We ran r²SCAN on the Ce-Cu-Pb compound CeCuPb in P6₃/mmc, hexagonal and found that its states at the Fermi level is 0.13 per eV per atom.

We ran r²SCAN on yttrium indium silicide (Y₅InSi₂) in I4/mcm, tetragonal and found that its bulk modulus is 60 GPa.

When the Sc-Mg-Ag compound ScMg₅Ag₄ in P4/mmm, tetragonal is calculated with r²SCAN, the field gradient Vzz (Sc) is 1.23 ×10²¹ V/m², the field gradient's asymmetry (Sc) is 0.00, the quadrupole coupling size (Sc) is 6.52 MHz and the highest NQR line (Sc) is 1.40 MHz.

We ran Boltzmann equation in r2SCAN, with Pt's mass set to 48 on Pt2TiO6 in P42/mnm (temperature: 300, mass of: Pt, mass: 48.0) and found that its share of the lattice thermal conductivity that is tunnelling between modes at 300 K by the Boltzmann equation in r2SCAN, with one element's mass changed is 2.16 %, its share of the heat-carrying phonons' scattering that is by four-phonon collisions at 300 K by the Boltzmann equation in r2SCAN, with one element's mass changed is 5.8 %, its free path beyond which half of the heat is carried at 300 K by the Boltzmann equation in r2SCAN, with one element's mass changed is 65.7 nm, its lattice thermal conductivity along a at 300 K by the Boltzmann equation in r2SCAN, with one element's mass changed is 27.29 W/(m K), its lattice thermal conductivity along b at 300 K by the Boltzmann equation in r2SCAN, with one element's mass changed is 27.29 W/(m K) and its lattice thermal conductivity along c at 300 K by the Boltzmann equation in r2SCAN, with one element's mass changed is 32.57 W/(m K).